formula & symmetry & case & measured & method & remark & result \\
\hline
MnO$_{6}$SnSr$_{2}$ & No. 87 & biaxially strained by -2.4% in the (001) plane & - & PET-OMat-S (machine-learned potential) & - & lowest zone-center optical phonon frequency (negative if imaginary) 92.99 1/cm \\
La2ZrAu3Al4 & P-4m2 & - & - & DFT (r2SCAN) & - & optical dielectric constant (real part, 633 nm) -4.8; optical dielectric constant (imaginary part, 633 nm) 17 \\
AgGaPd$_{2}$ & No. 123 & - & - & WC & doubtful: it includes the strain energy of another functional's geometry & formation energy -0.44 eV atom⁻¹ \\
Al$_{14}$Ca$_{12}$O$_{33}$ & No. 82 & structure relaxed at the r²SCAN level & Al14Ca12O33 (C12A7 cage structure, I-43d): optical gap = 5.0 eV (approximate value) & r2SCAN with spin-orbit coupling & - & calculated E$_{gap}$ 2.25 eV \\
Sr2Ti2AsSbOF2 & I4mm & (100) surface, 4.0 Å film & - & DFT (r2SCAN) & - & surface ionisation energy 3.26 eV \\
PdPt$_{2}$Rh & No. 166 & - & - & DFT (r2SCAN) & - & magnitude of the Rh spin magnetic moment with spin-orbit coupling 0.88 Bohr magnetons; magnitude of the Pd spin magnetic moment with spin-orbit coupling 0.28 Bohr magnetons; magnitude of the Pt spin magnetic moment with spin-orbit coupling 0.33 Bohr magnetons; total m$_{s}$ (with SOC) 1.77 μB per formula unit \\
chalcopyrite CdGeP2 & I-42d & (110) surface, ending in P over CdGe, from the bulk band edges & CdGeP2 (chalcopyrite, I-42d): surface electron affinity = 3.98 eV & hybrid DFT (HSE06) & - & surface electron affinity 3.89 eV \\
InCl3 & R-3 & - & - & r2SCAN+rVV10 & - & electron band mass 0.57 m0 \\